BiCoO3 in Pnma
functional: r²SCAN+U
cell volume V (Z = 4): 235.8 Å³